Compound; Symmetry; Method; Result
monoclinic lithium manganese indium sulfide (LiMnIn4S8); #8; r²SCAN; "energy above the convex hull 31 meV atom⁻¹; energy of cohesion 3.60 eV atom⁻¹; total density of states (TDOS) at E_F 0.015 per eV per atom; bare Sommerfeld coefficient 0.6 mJ/(mol K²); crystal density 4.22 g/cm3"
rhombohedral Sc4MgRhIr2 intermetallic; #166; r²SCAN; "energy above the convex hull 0.0 meV atom⁻¹; energy of cohesion 5.58 eV atom⁻¹; total density of states (TDOS) at E_F 0.31 per eV per atom; bare Sommerfeld coefficient 5.84 mJ/(mol K²); crystal density 8.22 g/cm3; ΔE_f with SOC -0.887 eV atom⁻¹"